Q: What does r2SCAN meta-GGA give for Co5CuGa6 [P2/m, no. 10]?
A: The energy of formation is -0.1 eV per atom.

Q: What does r2SCAN meta-GGA give for YFe2B2 [I4/mmm]?
A: The energy of formation is -0.3 eV per atom.

Task: estimate the r2SCAN+rVV10 result for Cl4KNaRb2 [Imma, no. 74].
Answer: energy of formation -2.2 eV per atom

Q: What does r2SCAN meta-GGA give for NPdPtSr2 [P4/mmm, no. 123]?
A: The energy of formation is -0.7 eV per atom.

Task: estimate the PET-OMAD-S (machine-learned potential) result for AlCa2Pt2 [Immm, no. 71].
Answer: energy of formation -1.0 eV per atom

Q: What does r2SCAN meta-GGA give for Li2CN2 [I4/mmm]?
A: The energy of formation is -0.8 eV per atom.

Task: estimate the DFT (PBEsol) result for BaPbBr [R-3m].
Answer: energy of formation -1.4 eV per atom

Q: What does r2SCAN meta-GGA give for AsAu3Ba2 [Fmmm, no. 69]?
A: The energy of formation is -0.9 eV per atom.

Q: What does HSE06 hybrid DFT give for CsRhS2 [R3m, no. 160]?
A: The energy of formation is -0.9 eV per atom.

Q: What does r2SCAN+rVV10 give for La2O5Sr2 [Cmce, no. 64]?
A: The energy of formation is -3.4 eV per atom.

Q: What does r2SCAN meta-GGA give for C3V4Zn3Zr2 [C2/c, no. 15]?
A: The energy of formation is -0.6 eV per atom.

Q: What does r2SCAN meta-GGA give for Zr2Cu2GaAl [P-6m2]?
A: The energy of formation is -0.4 eV per atom.

Task: estimate the r2SCAN meta-GGA result for Bi2K3LuO8 [P-3m1, no. 164].
Answer: energy of formation -1.7 eV per atom

Task: estimate the r2SCAN meta-GGA result for a random alloy of La0.5Sc0.5Pd3 [Pm-3m, no. 221].
Answer: energy of formation -0.8 eV per atom

Q: What does r2SCAN meta-GGA give for Ca2CuGa [Fm-3m]?
A: The energy of formation is -0.2 eV per atom.

Task: estimate the PET-OMAD-S (machine-learned potential) result for AsGa2N [Cm, no. 8].
Answer: energy of formation -0.3 eV per atom

Task: estimate the r2SCAN meta-GGA result for AgCa8Rh2 [Cm, no. 8].
Answer: energy of formation -0.2 eV per atom

Q: What does r2SCAN+rVV10 give for BaO4Pb3 [P-3m1, no. 164]?
A: The energy of formation is -1.6 eV per atom.

Task: estimate the r2SCAN+U result for CoP4O11 [P21/c].
Answer: energy of formation -2.2 eV per atom

Q: What does r2SCAN meta-GGA give for La3Mg3Ru2 [C2/m, no. 12]?
A: The energy of formation is -0.2 eV per atom.

Q: What does DFT-LDA give for Nb2Re5W [Imm2, no. 44] (remark: doubtful: it includes the strain energy of another functional's geometry)?
A: The energy of formation is 0.0 eV per atom.

Q: What does r2SCAN meta-GGA give for AlCu2La2Mg3 [Cm, no. 8]?
A: The energy of formation is -0.2 eV per atom.

Task: estimate the r2SCAN+U+rVV10 result for Br6CuU [C2, no. 5].
Answer: energy of formation -1.2 eV per atom

In the lab, ReSi (P213) shows a formation enthalpy of -52.7 kJ/mol (298 K).
Task: estimate the DFT (PBEsol) result for FeSi-type ReSi.
Answer: energy of formation -0.4 eV per atom